{"formula": "InGaVF6", "sg": "P312", "xc": "r2SCAN+U", "E_f [eV per atom]": -2.68}
{"formula": "tetragonal Sr3In2O5F2", "sg": "I4/mmm", "xc": "r²SCAN", "remark": "has imaginary modes", "phonon ω_min (imaginary modes negative) [1/cm]": -142, "upper limit of the phonon spectrum [1/cm]": 745, "highest LO phonon frequency at Γ [1/cm]": 732}
{"formula": "monoclinic BaO2", "sg": "C2/c", "xc": "r²SCAN", "first moment of the normalized barium partial phonon density of states [1/cm]": 104, "first moment of the normalized oxygen partial phonon density of states [1/cm]": 328}
{"formula": "Si-Al-O-N glass (cation ratio Si:Al = 71:29, N/(N+O) = 0.71)", "xc": "r2SCAN+rVV10", "remark": "a learned potential made the glass", "ε∞": 3.66, "total static dielectric constant": 8.21}
{"formula": "orthorhombic KCa2BiO5", "sg": "Immm", "xc": "evGW@r2SCAN", "computed band gap [eV]": 4.04}
{"formula": "ErZn12", "sg": "I4/mmm", "xc": "r²SCAN", "plasma energy [eV]": 5.94, "square root of the mean-square Fermi velocity [×10⁵ m/s]": 10.9, "product of resistivity and mean free path [×10⁻¹⁶ Ω m²]": 15.8, "min. plasma freq. [eV]": 5.21, "ħω_p (max) [eV]": 7.19, "resistivity–mean free path product along the best axis [×10⁻¹⁶ Ω m²]": 11.1}
{"formula": "CoSn2", "sg": "I4/mcm", "xc": "GGA-PBEsol", "remark": "without LO-TO splitting", "ω_max(Γ) [1/cm]": 230}
{"formula": "cubic Pd2Si", "sg": "Fm-3m", "experiment": "Pd2Si (P-62m): Debye temperature 337 K (calorimetric, low-temperature specific heat)", "xc": "PET-OMat-S (machine-learned potential)", "θD from elastic constants [K]": 274.3}
{"formula": "(100)-oriented tetragonal Rb2RuCl5Br surface", "sg": "I4mm", "case": "3.5 Å thick film", "xc": "SevenNet-0 (machine-learned potential)", "E_surf [J m⁻²]": 0.10}
{"formula": "rhombohedral LaOF", "case": "temp. 600 K", "xc": "r²SCAN", "3rd-order/2nd-order force ratio in percent for thermal displacements with classical statistics": 22, "percentage share of four-phonon interactions in the scattering of heat-conducting phonons": 8, "tunnelling contribution as a percentage of thermal conductivity": 10}
{"formula": "CaCu2Al2", "sg": "I4/mmm", "xc": "r²SCAN", "ρ × λ (worst axis) [×10⁻¹⁶ Ω m²]": 12.8}
{"formula": "trigonal PbMgTeO6", "sg": "P-31c", "xc": "r²SCAN", "valence-band separation Ev1 − Ev2 [eV]": 0.00}
{"formula": "HfMo2O6", "sg": "P42/mnm", "xc": "r²SCAN", "total magnetic moment per atom [μ_B/atom]": 0.44}
{"formula": "hexagonal BaIr", "sg": "P63/mmc", "xc": "TM", "average volume per atom [Å3/atom]": 29.5}
{"formula": "orthorhombic S2Br2", "sg": "Aea2", "xc": "r2SCAN+rVV10", "modulus of rigidity [GPa]": 6.8, "E [GPa]": 16.7, "Poisson's ratio": 0.24, "mass per unit volume [g/cc]": 3.26, "bulk modulus −V(∂P/∂V) [GPa]": 10.2, "universal anisotropy index A^U": 0.59}
{"formula": "monoclinic La6BiAs3Te2", "sg": "C2/m", "xc": "r2SCAN+rVV10", "EF-referenced center of mass of the occupied Bi 6p partial DOS [eV]": -1.99, "As 4s electron count per atom (filled states)": 1.5, "EF-referenced center of mass of the occupied As 4s partial DOS [eV]": -10.51, "As 4p electron count per atom (filled states)": 3.8, "EF-referenced center of mass of the occupied As 4p partial DOS [eV]": -2.56, "Te 5s electron count per atom (filled states)": 1.6}
{"formula": "tetragonal FeRh12Ir3", "sg": "P4/mmm", "xc": "r²SCAN", "DOS at EF with SOC [per eV per atom]": 1.04, "binding energy per atom relative to free atoms (SOC included) [eV per atom]": 5.47}
{"formula": "tetragonal ordered RhIn0.5Ga0.5", "sg": "P4/mmm", "xc": "r²SCAN", "average Bader charge of Rh [e]": -0.67, "average Bader charge of In [e]": 0.77, "average Bader charge of Ga [e]": 0.57}
{"formula": "orthorhombic Cu14AuZn", "sg": "Amm2", "xc": "r²SCAN", "density of electronic states at εF [per eV per atom]": 0.29}
{"formula": "orthorhombic Ni8GaAs2", "sg": "Immm", "xc": "r²SCAN", "width of the hyperbolic frequency range [eV]": 0.00, "mean imaginary part of the interband dielectric function from 800 to 2500 nm": 51}
{"formula": "Ca4PtAg", "sg": "P4/mmm", "xc": "r²SCAN", "computed band gap [eV]": 0.00}
{"formula": "orthorhombic Rb2Mg5As4", "sg": "Cmcm", "case": "Al-for-Mg substitution (Al_{Mg}), 8g site at (0.14, 0.37, 0.25), under growth conditions most favorable to the defect", "xc": "r2SCAN+rVV10 with HSE06 band edges", "remark": "further charges may be stable", "formation energy ΔEf with the Fermi level at the center of the bandgap [eV]": 0.21}
{"formula": "monoclinic GeSeS", "sg": "P21/c", "case": "N-for-Se substitution (N_{Se})", "xc": "r2SCAN+rVV10 with HSE06 band edges", "unpaired electron count at charge 0": 1, "unpaired electron count at charge -1": 0.00}
{"formula": "triclinic AuI7", "sg": "P-1", "xc": "r²SCAN", "r2SCAN Eg w/o SOC [eV]": 0.54}